DFT results

Within r2SCAN, Sc2SiSe in Cmcm is found to have a ⟨q_Bader⟩(Sc) of 1.52 e, a ⟨q_Bader⟩(Si) of -1.56 e and a ⟨q_Bader⟩(Se) of -1.47 e.